Simulation summary

Formula & Space group & Theory & Result \\
\hline
Sn5Se4Te & I4/mmm & r2SCAN meta-GGA & unit-cell volume (20 atoms) 566.8 Å³ \\
intermetallic RuIn$_2$ & No. 70 & DFT-LDA & unit-cell volume 417.7 Å³; number of atoms in the cell 24 \\
magnesium mercury zinc selenide MgHgZnSe$_3$ & No. 156 & SCAN & unit-cell volume 155.1 Å³; number of atoms in the cell 6 \\
rubidium thorium selenide RbThSe$_4$ & No. 65 & r²SCAN+rVV10 & unit-cell volume 374.6 Å³; number of formula units Z 2 \\